Calculated properties

Crystal	Symmetry	Method	Result
V<sub>4</sub>MoSn	P4/mmm	r²SCAN	total spin moment 0.00 μB/formula unit
LaVO<sub>2</sub>N	P2<sub>1</sub>2<sub>1</sub>2<sub>1</sub>	r²SCAN	total magnetic moment per formula unit 0.00 μB